First-principles data

Task: estimate the r2SCAN result for Ca10Ge6F [I-42m].
Answer: net spin moment 0.0 μ_B/atom

Task: estimate the HSE06 result for AgAlTe2 [P3m1].
Answer: formation energy -0.4 eV atom⁻¹

Q: What does r2SCAN+rVV10 give for MgGe3Te4 [Cm]?
A: The formation energy is -0.3 eV atom⁻¹.

Task: estimate the HSE06 result for Sr2TiGeO6 [Fm-3m].
Answer: conduction-band effective mass 1.46 m0

Task: estimate the r2SCAN result for La6Pt13Zn4 [Im-3m].
Answer: DOS at EF 0.43 per eV per atom

Task: estimate the r2SCAN result for BaY4Zn5 [P4/mmm].
Answer: interband ε2 at 0.5 eV 49, interband ε2 at 0.75 eV 30, interband ε2 at 1 eV 19, interband ε2 at 1.25 eV 18, interband ε2 at 1.5 eV 18 and interband ε2 at 2 eV 17

Task: estimate the SevenNet-l3i5 (machine-learned potential) result for BaRu2O6 [P-31m].
Answer: mean atomic volume 15 A^3/atom

Q: What does r2SCAN give for Au5In2Sn2 [C2/m]?
A: The mean atomic volume is 21 A^3/atom.

Task: estimate the r2SCAN result for La2Cu2In [P4/mbm].
Answer: bulk modulus B 62 GPa

Q: What does r2SCAN give for Cu2CdGeTeS3 [Cm]?
A: The formation energy is -0.4 eV atom⁻¹.

Task: estimate the r2SCAN result for ZnHfTeO6 [P-31c].
Answer: bulk modulus B 137 GPa

Task: estimate the r2SCAN result for Mg16Zn12Sn [Cm].
Answer: DOS at EF 0.32 per eV per atom

Q: What does r2SCAN give for Ba2SiO2S2 [P21/m]?
A: The non-SOC r2SCAN band gap is 3.65 eV.

Task: estimate the PBEsol result for a neutral Ga self-interstitial in Hf2GaN [P63/mmc] (32-atom supercell, referenced to the pure elements).
Answer: defect formation energy 0.6 eV

Task: estimate the r2SCAN+rVV10 with HSE06 band edges result for R-3m BaGeF6(11-20) on R-3m KLaTe2(0001).
Answer: hole barrier from BaGeF6 into KLaTe2 -7.97 eV and electron barrier from KLaTe2 into BaGeF6 -1.37 eV

Task: estimate the r2SCAN result for Mg6RhAg [I4/mmm].
Answer: DOS at EF 0.32 per eV per atom

Q: What does r2SCAN give for MnRhIrPt [Pmmm]?
A: The DOS at EF with SOC is 0.69 per eV per atom and the cohesive energy per atom with spin-orbit coupling (SOC) is 5.32 eV atom⁻¹.

Task: estimate the r2SCAN result for TlVO2(SO4)·3H2O [P21].
Answer: shear modulus 18.2 GPa, modulus of elasticity 46.7 GPa, lateral contraction ratio ν 0.29, density 3.74 g/cm3, incompressibility K 32.7 GPa and A^U 1.8

Task: estimate the MACE-MPA-0 (machine-learned potential) result for CaLa2O2 [I4/mmm] (remark: doubtful: it relaxed to a cell whose proportions differ from the given one's by over 8%; without LO-TO splitting).
Answer: highest Γ-point phonon frequency 348 cm^-1

Q: What does r2SCAN give for RbGd(SeO4)2 [C2/m]?
A: The saturation magnetisation μ_0M_s is 0.36 T.

Task: estimate the PBEsol+DMFT result for Mg3TiAg4 [P4/mmm] (on the lattice of Mg3ScAg4).
Answer: largest lasting magnetic moment of any d shell in the paramagnetic regime 0.781 μ_B, maximum short-time (τ = 0) d-shell moment 1.901 μ_B and quasiparticle mass renormalisation 1.434

Q: What does r2SCAN+rVV10 give for Na(110) [Im-3m] on a Hf3Si2(110) [P4/mbm] substrate, coincidence cell 3?
A: The W_sep is 1.64 J/m², the minimum distance across the interface d_min is 3.00 Å and the ΔΦ (Na relative to Hf3Si2) is -1.51 eV.

Q: What does r2SCAN with HSE06 band edges give for Bi-site Sn in Bi3In5S12 [C2/m] (4i Wyckoff site with reduced coordinates (0.45, 0, 0.29))?
A: The zero-phonon line for electron capture in charge state 0 is 1.36 eV, the reorganisation energy λ for electron capture by a centre of charge 0 is 0.52 eV, the mean phonon energy of the q → q − 1 electron-capture transition with q = 0 is 24 meV, the lower bound on the Huang–Rhys factor S for electron capture in charge state 0 is 21.3, the classical nonradiative multiphonon (NMP) barrier for electron capture in charge state 0 is 0.34 eV and the peak photon energy emitted if electron capture by the 0 charge state is radiative is 0.84 eV.

Q: What does r2SCAN give for CaNiIr2Al4 [R-3m]?
A: The wavelength of the dip in R(λ) is 400 nm and the reflectance at the dip is 35 %.

Task: estimate the r2SCAN with spin–orbit coupling result for VP2 [C2/m] (remark: The undoped crystal's own electrons and holes change the coefficient by 10 μV/K or more up to 10²¹ per cm³ at 300 K, up to 10²¹ at 600 K and up to 10²¹ at 900 K, and the second set's often at heavier doping and lower temperature too. Those values, of which some even have their sign reversed, hang on the overlap, and on giving electrons and holes the same relaxation time. r2SCAN can close a real gap. HSE06 gives these bands no gap).
Answer: intrinsic σ/τ along the most conductive axis at room temperature 54 ×10¹⁸ per Ω m s, intrinsic σ/τ along the most conductive axis at 600 K 63 ×10¹⁸ per Ω m s, intrinsic σ/τ along the most conductive axis at 900 K 72 ×10¹⁸ per Ω m s, second-highest principal conductivity over scattering time at room temperature without doping 18 ×10¹⁸ per Ω m s, second-highest principal conductivity over scattering time at 600 K without doping 25 ×10¹⁸ per Ω m s and second-highest principal conductivity over scattering time at 900 K without doping 33 ×10¹⁸ per Ω m s

Q: What does r2SCAN give for NiAuAl4 [P4/mmm]?
A: The spectral reflectance R(λ) at 450 nm is 41 %, the spectral reflectance R(λ) at 550 nm is 36 %, the spectral reflectance R(λ) at 633 nm is 75 % and the spectral reflectance R(λ) at 650 nm is 79 %.

Task: estimate the r2SCAN result for Ca3Mg2Pt3In [Amm2].
Answer: electric field gradient Vzz at Mg -0.69 ×10²¹ V/m², EFG asymmetry parameter η at the Mg site 0.78, Mg quadrupolar coupling magnitude 3.33 MHz, position of the highest-frequency peak in the magnesium NQR spectrum 0.913 MHz, electric field gradient Vzz at In -4.39 ×10²¹ V/m² and EFG asymmetry parameter η at the In site 0.83

Q: What does r2SCAN with spin–orbit coupling give for p-type conduction in BaAg2SnSe3S [P1] (remark: The undoped crystal's own electrons and holes change the coefficient by 10 μV/K or more up to 10¹⁸ per cm³ at 600 K and up to 10¹⁹ at 900 K, and the second set's often at heavier doping and lower temperature too. Those values hang on the gap, and on giving electrons and holes the same relaxation time. r2SCAN usually makes a gap too narrow. HSE06 gives these bands a gap of 0.98 eV)?
A: The absolute Seebeck coefficient S(T = 900 K) at doping level N = 1e+18 cm⁻³ is 141 μV K⁻¹, the absolute Seebeck coefficient S(T = 900 K) at doping level N = 1e+19 cm⁻³ is 317 μV K⁻¹ and the absolute Seebeck coefficient S(T = 900 K) at doping level N = 1e+20 cm⁻³ is 155 μV K⁻¹.

Task: estimate the r2SCAN+rVV10 result for NbIrSe4 [Cm].
Answer: stiffness matrix element C11 40.2 GPa, stiffness matrix element C12 22.7 GPa, stiffness matrix element C13 28.6 GPa, stiffness matrix element C22 158 GPa, stiffness matrix element C23 38.8 GPa and stiffness matrix element C33 137 GPa

Q: What does r2SCAN give for Na3YbSi2O7 [P63/m]?
A: The energy above hull (E_hull) is 9 meV/atom, the cohesive energy of the solid is 5.47 eV atom⁻¹, the density is 3.94 g/cm3 and the spin-orbit-corrected formation energy per atom is -2.823 eV atom⁻¹.

Task: estimate the MACE-MPA-0 (machine-learned potential) result for IrGe2 [Fm-3m].
Answer: lowest q = 0 optical phonon frequency ν_opt (minus sign if imaginary) 153.9 cm^-1

Q: What does r2SCAN+rVV10 give for Rb3NdTm2Se6 [C2/m]?
A: The electron effective mass mn* (density of states) is 1.3 m0, the electron effective density of states (Nc) at room temperature is 3.9e+19 cm^-3, the energy difference between the first and second conduction bands is 0.31 eV, the effective hole mass is 0.73 m0, the mh* (DOS) is 1.4 m0 and the hole effective density of states (Nv) at room temperature is 4.1e+19 cm^-3.